DFT results

Al2Ba in Imma, no. 74
functional: r2SCAN
conventional cell volume (12 atoms): 326.6 Å³

AgPd5Si in P4/mmm, no. 123
functional: HSE06
conventional cell volume: 108.0 Å³
number of atoms in the cell: 7

Pd8Hf in I4/mmm, no. 139
functional: PBEsol
conventional cell volume: 269.6 Å³
number of formula units Z: 2

HfCaF6 in Fm-3m, no. 225
functional: r2SCAN0
conventional cell volume (Z = 4): 610.2 Å³
volume per atom: 19.07 Å³